| crystal | symmetry | case | functional | remark | result |
|---|---|---|---|---|---|
| FePd₄Ni₄ | I4/mmm | - | r2SCAN meta-GGA | - | density of states within about 0.2 eV of the Fermi level 0.777 states/eV per atom; spin polarisation near the Fermi level -67.31 %; largest spin moment on one atom 3.352 μB |
| B2 NiMn | Pm3̄m | [001] axis strained uniaxially by +4.5% | DFT (PBEsol) | - | lowest optical phonon at the zone centre (negative if imaginary) 251.4 cm⁻¹ |
| KMo₃Se₃ | P6₃/m | conduction electrons | HSE06 with spin–orbit coupling | - | Seebeck coefficient at 300 K (doping 1e+18 per cm³) -2 μV/K; Seebeck coefficient at 300 K (doping 1e+19 per cm³) -7 μV/K; Seebeck coefficient at 300 K (doping 1e+21 per cm³) -17 μV/K |
| ZnIn₂SnO₆ | R3̄ | - | DFT (PBEsol) | - | lowest optical phonon at the zone centre (negative if imaginary) 103.8 cm⁻¹ |
| Ir₇Ni | Fm3̄m | [110] axis strained uniaxially by +1.5% | DFT (PBEsol) | - | volume 14 Å³ per atom |
| Co2(AsO4)(OH) | Pnnm | - | r2SCAN+U | - | theoretical band gap 2.5 eV |
| HfNb3O6 | R-3 | electrons | HSE06 with spin–orbit coupling | - | Seebeck coefficient at 600 K (doping 1e+18 per cm³) -760 μV/K; Seebeck coefficient at 600 K (doping 1e+19 per cm³) -562 μV/K; Seebeck coefficient at 600 K (doping 1e+20 per cm³) -362 μV/K; Seebeck coefficient at 600 K (doping 1e+21 per cm³) -156 μV/K |
| Ti₄InAs₃ | P6₃/mmc | under biaxial strain of +3% in the (112̄0) plane | PET-OMat-S (machine-learned potential) | - | volume 19 Å³ per atom |
| Zn₄Si₂O₇(OH)₂·H₂O | Imm2 | - | r2SCAN meta-GGA | - | elastic constant (C44) 16.5 GPa; elastic constant (C55) 29.5 GPa; elastic constant (C66) 21.9 GPa |
| Rb3LiPu2S6 | C2/m | - | r2SCAN+rVV10 | - | energy above hull 17 meV/atom; cohesive energy 4.19 eV/atom; density 4.87 g/cm³; formation energy with spin-orbit coupling -1.707 eV/atom |
| Ti3InN | Cmmm | - | r2SCAN meta-GGA | - | mean Bader charge (Ti) 1.12 e; mean Bader charge (In) -1.33 e; mean Bader charge (N) -2.02 e |
| AgIn2AsS2 | I-4m2 | In on Ag's site | r2SCAN+rVV10 with HSE06 band edges | further charges may be stable | transition level above valence band (+2/+1) 0.76 eV; transition level below conduction band (+2/+1) 0.04 eV; transition level above valence band (+1/0) 0.79 eV; transition level below conduction band (+1/0) 0.01 eV |
| Ti₄V₃Co₅ | Amm2 | - | r2SCAN meta-GGA | - | resistivity times mean free path along worst axis 28.7 ×10⁻¹⁶ Ω m² |
| Nb₂IrCo₃ (101̄0) surface | P6₃/mmc | 8.2 Å thick film | HSE06 hybrid DFT | - | work function 4.2 eV |
| ScTeBr | C2/m | - | HSE06+D3(BJ) | - | volume 33 Å³ per atom |
| YAg₂Al₂ | P4/nmm | - | r2SCAN meta-GGA | metallic, and in good metals electrons carry most of the heat | bulk over shear modulus 2.95; longitudinal sound speed 4.69 km/s; transverse sound speed 2.27 km/s; mean sound speed 2.55 km/s; Debye temperature 281 K; minimum lattice thermal conductivity 0.70 W/(m K) |